{"compound": "orthorhombic Mg4Se5Sn", "space_group": "Immm", "method": "Hartree-Fock", "volume [A^3/atom]": 23.7}